DFT results

compound	space group	functional	remark	result
Co3Ni5Ge4	P3m1	r²SCAN	doubtful: the cells may be in different spin or electronic states, so their differences needn't come from the stated change	volume of the unit cell (Z = 1) 136.5 Å³
ZnGaOF3	Pmn2_1	r2SCAN+rVV10	-	volume of the unit cell 129.7 Å³; number of atoms in the cell 12; volume per atom 10.81 Å³
TiRuC	Pmn2_1	LDA	-	volume of the unit cell (6 atoms) 68.56 Å³
TlGaOSe	Pca21	r2SCAN+rVV10	-	volume of the unit cell (16 atoms) 351.4 Å³; volume per atom 21.96 Å³